{"formula": "GaBaF5", "sg": "P2_12_12_1, #19", "case": "yttrium replacing barium, under the most favorable growth conditions for the defect", "xc": "r²SCAN with HSE06 band edges", "formation energy with Fermi level in mid gap [eV]": -0.32}
{"formula": "InB3N2P2", "sg": "Pmm2, #25", "case": "ε_biax = -3% in the (010) plane", "xc": "AK13", "reflectance at 589 nm [%]": 28.52, "refractive index at 589 nm": 2.858, "extinction coefficient at 589 nm": 1.052, "refractive index at 193 nm": 2.235, "extinction coefficient at 193 nm": 0.787}
{"formula": "NaAlSiO4", "sg": "Pca21", "case": "Al on Na's site, site 4a at 0.02 0.05 0, in the growth that favours it most", "xc": "r²SCAN with HSE06 band edges", "remark": "further charges may be stable", "formation energy with Fermi level at valence band top (charge +2) [eV]": -4.69, "formation energy with Fermi level at valence band top (charge +1) [eV]": -0.32, "formation energy with Fermi level at valence band top (charge 0) [eV]": 4.38}
{"formula": "InRh5Ti4", "sg": "P4/mmm, #123", "xc": "r2SCAN", "reflectance (450 nm) [%]": 50, "reflectance (550 nm) [%]": 47, "reflectance (633 nm) [%]": 46, "reflectance (650 nm) [%]": 47}
{"formula": "Zn3GeP2Se2", "sg": "P-4m2, #115", "xc": "HSE06", "theoretical band gap [eV]": 1.4}
{"formula": "CuBaSb2", "sg": "Cmcm, #63", "xc": "r²SCAN+rVV10", "mean interband ε2 from 800 to 2500 nm": 12}
{"formula": "IrKP", "sg": "P4/nmm, #129", "xc": "r²SCAN+rVV10", "colour CIELAB (L*)": 56, "colour CIELAB (a*)": 1, "colour CIELAB (b*)": -15, "colour CIELAB (C*)": 15}
{"formula": "UCu2Tl2Te4", "sg": "C2/m, #12", "xc": "r²SCAN+rVV10", "sizes of spin moments (with spin-orbit coupling, U) [μB]": 2.09}